formula	space group	theory	ΔE_hull [meV atom⁻¹]	cohesive energy [eV atom⁻¹]	total DOS at the Fermi energy [per eV per atom]	band-structure Sommerfeld coefficient γ_band [mJ/(mol K²)]	density [g/cm³]
Rh₆ScGeP₃	P6̄	r2SCAN	29	5.52	0.44	11.4	8.69
Ga₄CuCo₅	P4/mmm	r2SCAN	67	3.97	0.28	6.7	9.02